DFT results

- Ru₄Rh₃Co [Pm], biaxially strained by +0.8% in the (001) plane: GGA-PBEsol longest distance from Co to its first shell of neighbours 2.727 Å, strain normal to the (001) plane -0.489 %
- cubic ceria, H interstitial: HSE zero phonon line (hole capture at charge 0) 2.89 eV, relaxation energy (hole capture at charge 0) 0.68 eV, mean phonon energy (hole capture at charge 0) 64 meV, lower bound on the Huang Rhys factor (hole capture at charge 0) 10.6, classical barrier to nonradiative capture (hole capture at charge 0) 1.80 eV, emission peak if radiative (hole capture at charge 0) 2.21 eV
- Ra3In2Bi4 [C2/m]: r²SCAN+rVV10 interband ε2 (3 eV) 15, interband ε2 (5 eV) 6.3
- rhombohedral vanadium sesquioxide: PBE+U (remark: in the listed cell's axes, as a mean over any domains of the calculated C2/c structure) elastic constant C11 312 GPa, elastic constant C12 133 GPa, elastic constant C13 144 GPa, elastic constant C33 309 GPa, elastic constant C44 89.6 GPa, elastic constant C66 89.2 GPa; vs observed: C11 = 256 GPa (high-temperature metallic phase, 273 K), C12 = 71.5 GPa (high-temperature metallic phase, 298 K), C13 = 150 GPa (high-temperature metallic phase, 273 K), C33 = 336 GPa (high-temperature metallic phase, 273 K), C44 = 80 GPa (high-temperature metallic phase, 273 K)
- Y₂Rh₃Pt [R3̄m], (011̄2)-oriented surface, 2 Rh termination above Y: r²SCAN work function 4.28 eV
- Rb3U2ZrSe6 [C2/m]: r²SCAN+rVV10 energy above hull 25 meV/atom, cohesive energy 4.64 eV/atom, density 5.99 g/cm³, formation energy with spin-orbit coupling -1.564 eV/atom
- tetragonal HgCdTe₂(001) [zincblende (100)] covered by cubic Mo₃Al₂C(100): r²SCAN+rVV10 (remark: this method failed a lab check: work of separation) work of separation 1.81 J/m²
- RhIrPt [P3m1]: r²SCAN unscreened plasma energy of free electrons 8.01 eV, least unscreened plasma energy over polarisations 7.29 eV, plasmonic quality −ε1/ε2 at 633 nm 0.98, sunlight absorbed by an opaque piece 18 %, daylight through a 10 nm film 11 %, width of hyperbolic range 0.00 eV
- CaHfNb₂B₈ [Immm]: r²SCAN formation energy -0.75 eV/atom
- Cu₁₋ₓRhₓ (x = 0.254) [Fm3̄m], random substitutional alloy: r²SCAN mean nearest neighbour distances (Cu–Cu) 2.57 Å, mean nearest neighbour distances (Cu–Rh) 2.60 Å, mean nearest neighbour distances (Rh–Rh) 2.61 Å
- La₂Ni₃PdGa₄ [P4̄m2]: r²SCAN resistivity times mean free path along worst axis 29.0 ×10⁻¹⁶ Ω m²
- PtS [P42/m]: r²SCAN net magnetic moment 0.00 μB/atom
- NaLuO2 [P63/mmc]: r²SCAN lattice constant a 3.307 Å, lattice constant c 11.18 Å, density 7.216 g/cm³, mean distance to the nearest neighbour 2.304 Å, shortest distance from Lu to its first shell of neighbours 2.235 Å, longest distance from Lu to its first shell of neighbours 2.235 Å
- orthorhombic silver sulfate [Fddd]: r²SCAN vibrational free energy (50 K) 71 meV/atom, vibrational free energy (100 K) 66 meV/atom, vibrational free energy (200 K) 48 meV/atom, vibrational free energy (298 K) 23 meV/atom, vibrational free energy (600 K) -90 meV/atom, vibrational free energy (1000 K) -293 meV/atom
- LiS₂ [P2₁/c]: r²SCAN energy above hull 39 meV/atom, cohesive energy 3.21 eV/atom, density 2.10 g/cm³
- RbKPb2As2 [P3m1]: r²SCAN+rVV10 volume 33.5 Å³/atom
- Hf₂Ta₂InGa [P2/c], SL with (m, n) = (2, 2): PET-OMat-S (machine-learned potential) shear modulus (Hill average) 65.30 GPa, Young's modulus (Hill average) 167.4 GPa, Poisson's ratio (Hill average) 0.282, longitudinal speed of sound in a polycrystal 4.099 km/s, transverse speed of sound in a polycrystal 2.260 km/s, elastic Debye temperature 278.3 K
- NaCaSiO₃(OH) [P2₁], Li on the Ca site: r²SCAN with HSE06 band edges (remark: further charges may be stable) zero phonon line (electron capture at charge 0) 4.35 eV, relaxation energy (electron capture at charge 0) 1.39 eV, mean phonon energy (electron capture at charge 0) 77 meV, lower bound on the Huang Rhys factor (electron capture at charge 0) 18.1, classical barrier to nonradiative capture (electron capture at charge 0) 1.57 eV, emission peak if radiative (electron capture at charge 0) 2.96 eV
- rhombohedral nickel carbide: r²SCAN vibrational free energy (50 K) 56 meV/atom, vibrational free energy (100 K) 54 meV/atom, vibrational free energy (200 K) 42 meV/atom, vibrational free energy (298 K) 22 meV/atom, vibrational free energy (600 K) -79 meV/atom, vibrational free energy (1000 K) -269 meV/atom
- U₃Si₂C₂ [I4/mmm], neutral vacant U site (18-fold site), 35-atom simulation cell, with respect to the elemental phases: SevenNet-0 (machine-learned potential) formation energy 3.70 eV
- FeSi-type PdGa: r²SCAN with spin–orbit coupling (remark: The undoped crystal's own electrons and holes change the coefficient by 10 μV/K or more up to 10²¹ per cm³ at 300 K, up to 10²¹ at 600 K and up to 10²¹ at 900 K, and the second set's often at heavier doping and lower temperature too. Those values hang on the overlap, and on giving electrons and holes the same relaxation time. HSE06 gives these bands no gap) undoped Seebeck coefficient (300 K) 8 μV/K, undoped Seebeck coefficient (600 K) 16 μV/K, undoped Seebeck coefficient (900 K) 20 μV/K
- W₂MoVSe₈ [Pmm2], Nb on the W site (site 2 of 2), substitution level 1/4: LDA density of states within about 0.4 eV of the Fermi level 0.503 states/eV per atom
- K₂CaCd₂Te₄ [C2/m]: evGW0@PBEsol calculated band gap 2.27 eV
- BaNdZn3GaO7 [P63mc]: r²SCAN refractive indices for light polarised (across c) 1.951, refractive indices for light polarised (along c) 1.957
- BaGa₂TeO₆ [C2/c]: r²SCAN shear modulus 33.1 GPa, Young's modulus 83.8 GPa, Poisson ratio 0.26, density 5.32 g/cm³, hydrostatic bulk modulus 53.8 GPa, universal anisotropy index 1.9
- glassy O₀.₆₆₆₇Hf₀.₃₃₃₃, C interstitial, avg. over sites: HSE (remark: this method failed its lab check; a learned potential made the glass) effective correlation energy U (charge +3) -1.75 eV, effective correlation energy U (charge +2) 1.78 eV, effective correlation energy U (charge +1) -0.07 eV, effective correlation energy U (charge 0) 0.00 eV, effective correlation energy U (charge -1) -0.25 eV, effective correlation energy U (charge -2) 1.06 eV
- InMnVF6 [P312]: MACE-MPA-0 (machine-learned potential) shear modulus (Hill average) 10.69 GPa, Young's modulus (Hill average) 28.86 GPa, elastic constant C11 75.15 GPa, elastic constant C12 47.03 GPa, elastic constant C13 13.39 GPa, elastic constant C33 32.70 GPa
- BaPd₄P₂ [P4₂/mnm]: r²SCAN states at the Fermi level 0.48 per eV per atom
- monoclinic Ag₂ZnSiS₄(010) covered by cubic GaP(111)B: r²SCAN+rVV10 work of separation 1.02 J/m², shortest distance across 2.27 Å, interface dipole -0.527 eV
- ZrNi₆Ga₆ [Immm]: r²SCAN mean Bader charge (Zr) 1.58 e, mean Bader charge (Ni) -0.37 e, mean Bader charge (Ga) 0.11 e
- Y₃Au₂Zn₄ [C2/m]: r²SCAN (remark: metallic, and in good metals electrons carry most of the heat) bulk over shear modulus 2.37, longitudinal sound speed 3.95 km/s, transverse sound speed 2.05 km/s, mean sound speed 2.30 km/s, Debye temperature 250 K, minimum lattice thermal conductivity 0.60 W/(m K)
- cubic NiO(100) covered by hexagonal Co(0001): r²SCAN+rVV10 (remark: this method failed a lab check: work of separation) work of separation 1.93 J/m²